First-principles data

Crystal; Space group; Method; Result
Y4Co7Si6; Im-3m; r2SCAN; "volume of the conventional unit cell 512.7 Å³; number of formula units Z 2"
cubic BAs; -; PBEsol; unit-cell volume (Z = 4) 109.3 Å³
GaAlAsP; Pmc21; LDA; "volume of the conventional unit cell 169.4 Å³; number of formula units Z 2"
Ga2ZnO4 spinel; -; r2SCAN; "cell volume 577.9 Å³; number of formula units Z 8"
AlZr2P; No. 31; PET-MAD-S 1.6 (machine-learned potential); "conventional cell volume 143.6 Å³; number of atoms in the cell 8; volume per atom 17.95 Å³"
Ir4HgGa3; P4/mmm; SCAN+rVV10; "conventional cell volume 114.4 Å³; number of formula units Z 1; volume per atom 14.30 Å³"
Ag4NaKS3; No. 8; r2SCAN; "unit-cell volume (36 atoms) 780.7 Å³; volume per atom 21.69 Å³"
Zn2Rb2OSe2; No. 12; r2SCAN; "unit-cell volume (Z = 2) 336.7 Å³; volume per atom 24.05 Å³"
Fe2BaS4; No. 87; AM05; unit cell volume (Z = 2) 274.4 Å³
TcLiRb2O4; No. 82; r2SCAN; "unit cell volume 266.6 Å³; number of atoms in the cell 16; volume per atom 16.66 Å³"
TaZr2LiC2O2; No. 166; PBEsol; "unit cell volume (hexagonal axes) 270.0 Å³; number of formula units Z 3"
Sr3Ga4O9; P-1; HSE06; conventional cell volume (32 atoms) 487.7 Å³